First-principles data

r²SCAN predicts that ZrNb2C2 (Immm, No. 71) has a per-axis rms displacement of Zr atoms from equilibrium at 0 K of 0.034 Å, a per-axis rms displacement of Nb atoms from equilibrium at 0 K of 0.030 Å and a per-axis rms displacement of C atoms from equilibrium at 0 K of 0.051 Å.